Formula  Symmetry  Theory  Result
V2TeSe3  P-6m2  r2SCAN+rVV10  occupation n_4p per Se atom 4.4; occupied Se 4p band centre relative to E_F -3.16 eV
monoclinic La2CrVS6  P2_1/c  r2SCAN  occupation n_5d per La atom 1.8; occupation n_4f per La atom 0.2; barycentre of the filled part of the La 4f band referenced to the valence band edge E_v -1.96 eV; occupation n_3d per Cr atom 4.7; barycentre of the filled part of the Cr 3d band referenced to the valence band edge E_v -2.54 eV; occupation n_3d per V atom 3.6